DFT results

formula  space group  method  remark  result
Cd2Zn3Se2Te3  Cm  r²SCAN  -  lattice constant a 14.28 Å; lattice constant b 4.330 Å; lattice constant c 10.58 Å; β of the conventional cell 119.0 °
non-crystalline 41.8In2O3–41.1SiO2–17SnO2 (mol%)  -  r²SCAN  a learned potential made the glass  static dielectric constant 11.960